Q: What does r2SCAN+rVV10 give for Ba3PrInS6 (R-3c) (remark: 4f levels left out)?
A: The distance to the convex hull is 0.0 meV per atom and the ρ is 4.77 g/cm3.

Q: What does r2SCAN+rVV10 give for monoclinic Na6AtBr5 (#12)?
A: The distance to the convex hull is 16 meV per atom, the ρ is 3.78 g/cm3 and the SOC-corrected formation energy is -1.671 eV per atom.

Q: What does r2SCAN+rVV10 give for orthorhombic Sr3GaAs3 (#62)?
A: The distance to the convex hull is 0.0 meV per atom, the E_coh is 3.81 eV per atom and the ρ is 4.66 g/cm3.
In the lab, Sr3GaAs3 (orthorhombic) shows a density of 4.63 g/cm³ (200 K, X-ray density).

Q: What does r2SCAN+rVV10 give for C14H19BF2O3 (P-1)?
A: The distance to the convex hull is 107 meV per atom, the E_coh is 4.82 eV per atom and the ρ is 1.51 g/cm3.

Q: What does r²SCAN give for orthorhombic Y3Sc3RhSi2 (#38)?
A: The distance to the convex hull is 11 meV per atom, the E_coh is 5.08 eV per atom and the ρ is 4.57 g/cm3.

Q: What does r²SCAN give for hexagonal La2O2S (#194)?
A: The distance to the convex hull is 29 meV per atom, the E_coh is 6.73 eV per atom and the ρ is 5.68 g/cm3.
When La2O2S (P-3m1) is measured, the density is 5.77 g/cm³.

Task: estimate the r2SCAN+rVV10 result for orthorhombic RbCeZnS3 (#63).
Answer: distance to the convex hull 20 meV per atom, E_coh 4.40 eV per atom and ρ 3.97 g/cm3

Task: estimate the r2SCAN+rVV10 result for monoclinic CsRbHgCl4 (#11).
Answer: distance to the convex hull 28 meV per atom, E_coh 2.79 eV per atom, ρ 4.09 g/cm3 and SOC-corrected formation energy -1.703 eV per atom